DFT results

We ran r²SCAN+D3(BJ) on wurtzite GaN in P63mc and found that its conventional cell volume (Z = 2) is 46.40 Å³.